ordered SnSe₀.₅S₀.₅ in P2₁/m by rev-vdW-DF2 -> sliding energy barrier 5.09 meV Å⁻², interlayer slip barrier (harder-to-shear interface if there are two) 9.39 meV Å⁻²